Task: estimate the HSE06+D3(BJ) result for Zr₂SiAsTe₂ [P4̄m2, no. 115].
Answer: volume of the conventional unit cell (6 atoms) 126.2 Å³ and volume per atom 21.04 Å³

Task: estimate the PET-OMAD-S (machine-learned potential) result for BaZrP₂ [R3̄m, no. 166].
Answer: volume of the conventional unit cell (hexagonal axes, Z = 3) 289.2 Å³ and volume per atom 24.10 Å³

Q: What does r2SCAN give for SrYbIn₄ [P6̄m2, no. 187]?
A: The volume of the conventional unit cell is 168.2 Å³ and the number of atoms in the cell is 6.

Task: estimate the r2SCAN result for MoNi2Ir [Pnma].
Answer: volume of the conventional unit cell (16 atoms) 201.6 Å³

Q: What does r2SCAN-L give for Pd₃Si [Pnma, no. 62]?
A: The volume of the conventional unit cell (Z = 4) is 237.4 Å³.

Task: estimate the mBEEF result for AlTiZnGa [Pmmm, no. 47].
Answer: volume of the conventional unit cell (4 atoms) 59.45 Å³

Task: estimate the PBE result for CsCl-type ThBi.
Answer: volume of the conventional unit cell 61.32 Å³, number of atoms in the cell 2 and volume per atom 30.66 Å³

Q: What does MACE-MPA-0 (machine-learned potential) give for L10 NiFe [P4/mmm]?
A: The volume of the conventional unit cell (Z = 1) is 22.77 Å³ and the volume per atom is 11.39 Å³.

Task: estimate the r2SCAN result for PdCuTe₄ [P2/m, no. 10].
Answer: volume of the conventional unit cell 151.5 Å³ and number of formula units Z 1

Task: estimate the PBEsol result for Mn4Ru3Al [Immm].
Answer: volume of the conventional unit cell 199.4 Å³, number of formula units Z 2 and volume per atom 12.46 Å³

Q: What does SevenNet-l3i5 (machine-learned potential) give for K4Br2IClF4 [Amm2]?
A: The volume of the conventional unit cell is 624.8 Å³ and the number of atoms in the cell is 24.

Q: What does PBEsol give for Cd₄Zn₂SeS₃Te₂ [C2, no. 5]?
A: The volume of the conventional unit cell is 625.5 Å³ and the number of atoms in the cell is 24.

Task: estimate the rigid-ion Morse (force field) result for ordered Sn₀.₅Ge₀.₅O₂ [I4₁md, no. 109].
Answer: volume of the conventional unit cell 256.5 Å³, number of atoms in the cell 24 and volume per atom 10.69 Å³

Task: estimate the PBEsol result for GaAlSb₂ [Pmm2, no. 25].
Answer: volume of the conventional unit cell 347.6 Å³, number of formula units Z 3 and volume per atom 28.97 Å³

Task: estimate the PET-OMAD-S (machine-learned potential) result for HgBiAsSe [R3m, no. 160].
Answer: volume of the conventional unit cell (hexagonal axes) 383.0 Å³ and number of formula units Z 3

Q: What does r2SCAN+rVV10 give for Sr₃Zn₂Bi₄ [C2/m, no. 12]?
A: The volume of the conventional unit cell is 563.8 Å³, the number of atoms in the cell is 18 and the volume per atom is 31.32 Å³.

Task: estimate the PBEsol result for Bi₂CdS₄ [C2/m, no. 12].
Answer: volume of the conventional unit cell 668.6 Å³, number of atoms in the cell 28 and volume per atom 23.88 Å³

Task: estimate the r2SCAN result for MgZr₃Pt₂PdAl₂ [Amm2, no. 38].
Answer: volume of the conventional unit cell (Z = 2) 326.3 Å³

Task: estimate the r2SCAN result for CsScH₂As₂O₈ [P1̄, no. 2].
Answer: volume of the conventional unit cell 595.6 Å³ and number of atoms in the cell 42

Q: What does vdW-DF3-opt2 give for LiBeN [P4/nmm, no. 129]?
A: The volume of the conventional unit cell (6 atoms) is 42.54 Å³.

Task: estimate the AM05 result for VRh [P4/mmm, no. 123].
Answer: volume of the conventional unit cell 26.27 Å³ and number of formula units Z 1

Task: estimate the PBEsol result for CaZnGe [P6̄2m, no. 189].
Answer: volume of the conventional unit cell 178.1 Å³ and number of atoms in the cell 9

Q: What does HSE06 give for CuPdAu₂In [P3m1, no. 156]?
A: The volume of the conventional unit cell (Z = 1) is 91.54 Å³.

Q: What does r2SCAN give for Fe7Ru [Fm-3m]?
A: The volume of the conventional unit cell is 402.3 Å³ and the number of formula units Z is 4.